Calculated properties

formula  symmetry  theory  result
SnMg₂O₄  Pnma  r²SCAN  unit cell volume 324.8 Å³; number of formula units Z 4; volume per atom 11.60 Å³
MgCd2Zn5O8  P3m1  PBEsol  unit cell volume 204.3 Å³; number of formula units Z 1
GaNiIrLi  F4̄3m  r²SCAN  unit cell volume (Z = 4) 194.2 Å³
Y3Ni13B2  P6/mmm  TPSS  unit cell volume 225.1 Å³; number of formula units Z 1
CdPb₄Se₅  I4/m  PBEsol  unit cell volume 544.4 Å³; number of atoms in the cell 20; volume per atom 27.22 Å³
AlGaIn₂N₄  P3m1  GFN1-xTB (tight binding)  unit cell volume 119.1 Å³; number of atoms in the cell 8; volume per atom 14.89 Å³
CaZn2PBr3  Pm  r2SCAN+rVV10  unit cell volume (7 atoms) 187.5 Å³
Ca2Ir3ZnSi4  P-4m2  r²SCAN  unit cell volume (Z = 1) 169.0 Å³
half-Heusler SnRhNb  -  PBEsol  unit cell volume 229.8 Å³; number of formula units Z 4
ZnCdSeTe  R3m  PBEsol  unit cell volume (hexagonal axes) 336.7 Å³; number of atoms in the cell 12; volume per atom 28.06 Å³
Ga8NAs4Sb3  R3m  r²SCAN  unit cell volume (hexagonal axes) 1132 Å³; number of atoms in the cell 48; volume per atom 23.59 Å³
AgNi₃Al₄  P4̄m2  PBEsol  unit cell volume 105.4 Å³; number of formula units Z 1
Al₃AgY₃Ge₂  P6̄2m  HSE03  unit cell volume (Z = 1) 183.8 Å³; volume per atom 20.42 Å³
BaSnIr2O6  C2/m  HSE06  unit cell volume 312.4 Å³; number of formula units Z 2
Pb₂LiCs  R3̄m  r²SCAN  unit cell volume (hexagonal axes) 449.3 Å³; number of atoms in the cell 12; volume per atom 37.44 Å³
KPb2LaBr8  P2/m  r2SCAN+rVV10  unit cell volume 446.3 Å³; number of atoms in the cell 12
arsenopyrite-type CoSb₂  -  r²SCAN  unit cell volume (12 atoms) 241.0 Å³
Co  Fm3̄m  PBEsol  unit cell volume (4 atoms) 41.44 Å³
InAlN₂  R3̄m  PET-OMat-S (machine-learned potential)  unit cell volume (hexagonal axes) 256.9 Å³; number of formula units Z 6; volume per atom 10.70 Å³
AuRhTi₂  P4/mmm  r²SCAN  unit cell volume (4 atoms) 62.36 Å³
HfTiMoPt  P4mm  HSE06  unit cell volume (4 atoms) 67.27 Å³
TaAgTlKSe₄  I222  r2SCAN+D3(BJ)-ATM  unit cell volume 434.5 Å³; number of atoms in the cell 16
TlU₂Se₆  Immm  SevenNet-0 (machine-learned potential)  unit cell volume 502.0 Å³; number of atoms in the cell 18; volume per atom 27.89 Å³
W₃V₂ZrSi₃  Amm2  r²SCAN  unit cell volume 269.3 Å³; number of formula units Z 2; volume per atom 14.96 Å³
CaMg₂I₆  C2/m  optPBE-vdW  unit cell volume 684.9 Å³; number of atoms in the cell 18
ZnCd₇Cu₁₆O₃₂  I4̄  PBEsol  unit cell volume 1172 Å³; number of formula units Z 2
GaIr₂Ni₅  Fmmm  r²SCAN  unit cell volume (Z = 4) 383.7 Å³
Mn₃MgSeTe₃  C2  r²SCAN  unit cell volume (16 atoms) 483.5 Å³
HfCdN₂  R3̄m  PBEsol  unit cell volume (hexagonal axes) 149.6 Å³; number of formula units Z 3
TiTa₅C₃Si₃  Cm  SevenNet-0 (machine-learned potential)  unit cell volume (Z = 2) 334.1 Å³
NiCo3Al4  Cmmm  MACE-MPA-0 (machine-learned potential)  unit cell volume 187.2 Å³; number of formula units Z 2; volume per atom 11.70 Å³
GaKO₂  Pna2₁  HSE06  unit cell volume 248.6 Å³; number of atoms in the cell 16